First-principles data

1. TaNb₂Mo₃ (Amm2), (010) face, 9.6 Å thick layer: PBEsol WF 3.9 eV
2. HfCoGe (Pnma), (201) face: r2SCAN WF 4.0 eV
3. BaCoSi₂, (100)-cut slab, approximately 10 Å thick, indexed in the ordered unit cell, with La on the outermost Ba sites: PBEsol WF 3.7 eV
4. Pt₅Al₃ (Pbam), (010) face, Pt-terminated, with Al beneath: r2SCAN WF 4.8 eV
5. Hf₃Cu₄Si₄ (Immm), (110) face: r2SCAN WF 4.7 eV
6. CaZnSi (P6₃/mmc), (101̄2) face: r2SCAN WF 3.8 eV
7. Pt₃InSn₅ (C2/c), (211̄) face: r2SCAN WF 4.5 eV
8. VNi2Te3 (P21/m), sheet, 2 layers: SOGGA WF 4.6 eV
9. Hf₂GaC (R3̄m), (101̄1) face, Hf-terminated, with C beneath: r2SCAN WF 3.5 eV
10. Mg₅NiPt₆ (Immm), (112) face: r2SCAN WF 4.2 eV
11. Ti₉O₂N₄ (P3̄c1), (112̄3) face, terminated by a half layer of O₂N₄, with 9 Ti beneath: r2SCAN WF 4.0 eV
12. PrTi₂Al₂₀ (Fd3̄m), (100) face, terminated by 2 Al, with PrAl₄ beneath: r2SCAN WF 4.1 eV
13. MnFeAl2 (I-4m2), (100) surface, 5.4 Å film: HISS (remark: doubtful) WF 4.3 eV
14. YPd₂Ge (Pnma), (101) face: r2SCAN WF 3.2 eV
15. Sc₆Cu₂O (P2₁/c), (101̄) face: r2SCAN+rVV10 WF 2.8 eV
16. Ru4Al13 (C2/m), (001) surface, ending in half a plane of Al over 4 Al: r2SCAN WF 4.1 eV
17. MnFeS2 (P-4m2), sheet, 4 layers: rVV10 (remark: doubtful) WF 5.0 eV
18. DyTiGe, (001) film, about 8 Å thick: PBEsol+SOC WF 2.8 eV
19. ordered W₀.₂₅Mo₀.₇₅ (Fm3̄m), (210) face: r2SCAN WF 4.1 eV
20. Pd₃Te₄ (C2/m), (100) face, Pd-terminated, with Te beneath: r2SCAN WF 4.9 eV
21. In₂Sn₇ (P3̄1m), (101̄0) face, 4.9 Å thick layer: HSE06 (remark: doubtful: the cells may differ in a second way, such as a distortion that only some of them made, so their differences needn't come from the stated change) WF 4.1 eV
22. LuPd2Si2 (I4/mmm), (101) surface, ending in Pd over Si: r2SCAN WF 4.9 eV
23. Zr₃C (R3̄m), (112̄0) face, 8.1 Å thick layer: HSE06 WF 3.1 eV
24. SrRhBi (P2₁/m), (010) face, 6.8 Å thick layer: r2SCAN WF 3.4 eV
25. ordered TaW₀.₅Mo₀.₅ (P4/mmm), (110) face, 9.1 Å thick layer: HSE06 WF 4.9 eV
26. MnP-type nickel germanide, (001) face, Ge-terminated, with Ni beneath: r2SCAN WF 4.5 eV
27. TbFe4P12 (Im-3), (110) surface, ending in 2 P over Fe2P2: r2SCAN WF 4.9 eV
28. TiWCu (P4/nmm), (100) surface, 4.7 Å film: r2SCAN+D3(BJ) WF 3.8 eV
29. Rh₃In (Pmmn), (100) face, 4.5 Å thick layer: rMS-RPBEl WF 4.5 eV
30. AuCu3 (Pmmm), (110) surface, 6.4 Å film: HSE06 WF 4.9 eV
31. Ti₂MoFe₄Sn (P4/mmm), (112) face: r2SCAN WF 4.4 eV
32. Rh2P (Fm-3m), (110) surface, ending in Rh2P over Rh2P: r2SCAN WF 4.8 eV